compound  theory  volume of the unit cell [Å³]  number of atoms in the cell
TiAl3-type Pt₃V  DFT (PBEsol)  115.2  8